Computed values

## HfCuSi2 in P4/nmm
r2SCAN+SOC results
volume of the unit cell (8 atoms): 120.3 Å³

## hexagonal CeNiSi in P63/mmc
vdW-DF2 results
volume of the unit cell: 121.9 Å³
number of atoms in the cell: 6
volume per atom: 20.32 Å³

## monoclinic FeGeO3(OH) in P21
r2SCAN+U results
volume of the unit cell (14 atoms): 122.4 Å³
volume per atom: 8.740 Å³

## SrCuNiP2 in I-4m2
PBEsol results
volume of the unit cell (Z = 2): 153.5 Å³
volume per atom: 15.35 Å³

## rhombohedral SrPdPt3Ag in R3m
r2SCAN results
volume of the unit cell (hexagonal axes): 332.7 Å³
number of atoms in the cell: 18
volume per atom: 18.48 Å³

## monoclinic C6H8AgN3O2 in P21
r2SCAN+rVV10 results
volume of the unit cell: 365.2 Å³
number of formula units Z: 2

## rhombohedral Mg3Sc2O6 in R3m
MACE-MPA-0 (machine-learned potential) results
volume of the unit cell (hexagonal axes): 411.9 Å³
number of atoms in the cell: 33
volume per atom: 12.48 Å³

## antiperovskite Sc3InC in Pm-3m
PET-OMat-S (machine-learned potential) results
volume of the unit cell: 94.59 Å³
number of atoms in the cell: 5

## FeCo2Ir2ZnGa2 in P-4m2
MACE-MPA-0 (machine-learned potential) results
volume of the unit cell: 105.4 Å³
number of formula units Z: 1

## rhombohedral KNaSn2F6 in R3
r2SCAN results
volume of the unit cell (hexagonal axes): 552.6 Å³
number of formula units Z: 3

## orthorhombic Ni2MnO4 in Cmmm
r2SCAN+U results
volume of the unit cell: 142.5 Å³
number of atoms in the cell: 14

## orthorhombic CdSeO3 in Pnma
PBE results
volume of the unit cell (20 atoms): 287.2 Å³